Within AMSET (on HSE06's bands), Cu₂Se₃Zr (space group C2/m) (wavelength: 940, thickness: 600, diameter: 5, bias: 1.2, gap: HSE06, bands: hse06, shift: -0.08) (remark: with an input set by hand) is found to have an electron mobility in the photodiode of 53.5 cm²/(V s) and a mobility μp of holes in the photodiode material of 104.2 cm²/(V s).
InSb₃Se₆ (space group P2₁/m) was studied in AMSET (on HSE06's bands), where its electron mobility in the photodiode equals 122.3 cm²/(V s) and its mobility μp of holes in the photodiode material equals 38.8 cm²/(V s).